DFT results

| Crystal | Theory | Interfacial energy γ [J m-2] |
|---|---|---|
| Ta5Si3 on c-BN(110) | r2SCAN | 4.03 |
| Sr5Si3 on Si(110), with segregated Se | r2SCAN | -0.39 |
| ZrRu2 on Si(001) | r2SCAN | -0.23 |
| HfPt3/beryllium telluride (001) stack | r2SCAN | 1.27 |